Calculated properties

When Ba$_{4}$Sb$_{2}$O (I4mm) is calculated with r2SCAN+rVV10, the electron mass (in the ab plane) is 0.19 m_e and the electron mass (along c) is 0.87 m_e.